First-principles data

At the MACE-MPA-0 (machine-learned potential) level, barium lead hafnium oxide (BaPbHf2O6) (space group Amm2, orthorhombic) shows a unit cell volume (20 atoms) of 295.0 Å³.
At the r2SCAN level, Ca2RhSi (space group Cc) shows a unit cell volume (Z = 40) of 3787 Å³.
At the r2SCAN level, ScCoNiIn intermetallic (space group F-43m, cubic) shows a unit cell volume (16 atoms) of 244.2 Å³.
According to Stillinger-Weber (force field), Cd2STe (space group P3m1) has a unit cell volume of 116.5 Å³ and a number of formula units Z of 1.
According to PET-OMat-S (machine-learned potential), ordered Ge0.75Si0.25 (space group P-4m2, tetragonal) has a unit cell volume (4 atoms) of 91.48 Å³.
According to r2SCAN+rVV10, copper mercury oxide (Cu2Hg2O5) (space group P2/c, monoclinic) has a unit cell volume (Z = 2) of 253.8 Å³.
According to PBE+D3(BJ), GaAlO3 (space group R-3) has a unit cell volume (hexagonal axes, 30 atoms) of 281.6 Å³.
According to HSE06, AuCuIn2Te4 (space group I-4) has a unit cell volume (Z = 2) of 509.6 Å³ and a volume per atom of 31.85 Å³.